r2SCAN with spin–orbit coupling predicts that electrons in LiMgAs (F-43m) has a Seebeck coefficient at 600 K and a carrier concentration of 1e+18 cm⁻³ of -532 μV/K, a Seebeck coefficient at 600 K and a carrier concentration of 1e+19 cm⁻³ of -336 μV/K, a Seebeck coefficient at 600 K and a carrier concentration of 1e+20 cm⁻³ of -154 μV/K and a Seebeck coefficient at 600 K and a carrier concentration of 1e+21 cm⁻³ of -44 μV/K. r2SCAN+rVV10 predicts that Fm-3m Al(100) on I-43d Bi4Si3O12(110), fit 2 (remark: this method failed a lab check: work of separation) has an ideal work of separation (W_sep) of 1.12 J m⁻². r2SCAN predicts that ZrCoIrSn (F4̄3m, No. 216) has an interband ε_2 at 0.5 eV of 0.00, an interband ε_2 at 0.75 eV of 0.00, an interband ε_2 at 1 eV of 0.00, an interband ε_2 at 1.25 eV of 2.5, an interband ε_2 at 1.5 eV of 9.5 and an interband ε_2 at 2 eV of 14. r2SCAN+rVV10 and r2SCAN predicts that BaGa2GeSe6 (P1) (remark: signs depend on the cell's orientation) has a piezoelectric coefficient d11 of -3.5 pC/N, a piezoelectric coefficient d12 of 1.8 pC/N, a piezoelectric coefficient d13 of 2.8 pC/N, a piezoelectric coefficient d14 of -2.0 pC/N, a piezoelectric coefficient d15 of -35.0 pC/N and a piezoelectric coefficient d16 of 5.8 pC/N.